Simulation summary

Ba2Sn [Fm-3m, No. 225] / r2SCAN / mean atomic volume 49.8 Å³ per atom
crystalline Hf3NbC4 in contact with a-Al2O3, with 2 interfacial O atoms per nm² / r2SCAN (remark: a learned potential made the glass) / work function Φ of the detached electrode 5.381 eV / work of separation with slabs frozen at the interface geometry 3.343 J m⁻²
Ti2TaMo3 [Cmmm], +1% uniaxial strain along [100] / HSE06 / mean atomic volume 15.9 Å³ per atom
SrSc2O4 [Pnma, No. 62], p-type conduction / HSE06 with spin–orbit coupling / 600 K Seebeck coefficient when doped to 1e+18 carriers per cubic centimeter 753 μV/K / 600 K Seebeck coefficient when doped to 1e+19 carriers per cubic centimeter 555 μV/K / 600 K Seebeck coefficient when doped to 1e+20 carriers per cubic centimeter 358 μV/K / 600 K Seebeck coefficient when doped to 1e+21 carriers per cubic centimeter 169 μV/K
Sc2(SO3)3 [P6_3/m, No. 176] / r2SCAN shifted to the HSE06 gap / zero-frequency electronic refractive index 1.71 / optical dielectric constant 2.93 / refractive index at 589 nm 1.74 / Δn(λ → ∞) 0.077 / 589 nm birefringence 0.080 / Abbe's number 40
Ca2Pt2Cu [Immm] / r2SCAN / net magnetization 0.00 μB/atom
2H-GaS, conduction electrons / HSE06 with spin–orbit coupling / (PF/τ)_max (300 K) 15 ×10¹⁰ W/(m K² s) / (PF/τ)_max (600 K) 43 ×10¹⁰ W/(m K² s) / (PF/τ)_max (900 K) 76 ×10¹⁰ W/(m K² s)
La2Co12Si7 [P-6, No. 174] / r2SCAN / average QTAIM atomic volume of La 18.5 Å3 / average QTAIM atomic volume of Co 12.4 Å3 / average QTAIM atomic volume of Si 12.5 Å3
ZnNi2O4 [Cm] / HSE06 / computed band gap Eg 1.20 eV
CaLaPt4In2 [P-6m2, No. 187] / r2SCAN / Ca-site Vzz -1.78 ×10²¹ V/m² / asymmetry parameter of the electric field gradient at Ca 0.00 / Ca quadrupolar coupling constant CQ (absolute value) 1.75 MHz / highest NQR transition frequency for Ca 0.375 MHz / La-site Vzz -7.01 ×10²¹ V/m² / asymmetry parameter of the electric field gradient at La 0.00
K2NaTlCl6 [P2_1/c, No. 14] / r2SCAN+rVV10 / Tl–Cl nearest-neighbor distance 2.59 Å / Na–Cl nearest-neighbor distance 2.72 Å / K–Cl nearest-neighbor distance 3.11 Å
Ti2Pd3In [P-3m1, No. 164] / r2SCAN / imaginary dielectric function ε2 (interband only) at 3 eV 14 / imaginary dielectric function ε2 (interband only) at 5 eV 8.8